Simulation summary

Crystal  Space group  Functional  B0 [GPa]
BaPt2Zn2  I4/mmm  r²SCAN  90